* cubic WYBaRbO<sub>6</sub> (F-43m), temperature: 900, bands: hse06, carriers: electrons, doping: 19: strained cells' stresses (r2SCAN) longitudinal elastic stiffness given to AMSET 256 GPa
* TiIrRhCd (F-43m): DFT-r2SCAN average volume per atom 15.4 A^3/atom
* rhombohedral ZrMgO<sub>3</sub> (R-3): DFT-HSE06 computed direct gap E<sub>g</sub>^dir 6.25 eV
* ScCo3Zn9 (C2/m): DFT-r2SCAN scandium site moment 0.06 Bohr magnetons